Calculated properties

compound & space group & theory & cell volume [Å³] & number of formula units Z \\
\hline
Cs2NaFe3O6 & C2 & DFT-r2SCAN & 817.0 & 4 \\
CuSc2TaN4 & P21/c & DFT-r2SCAN & 768.0 & 8 \\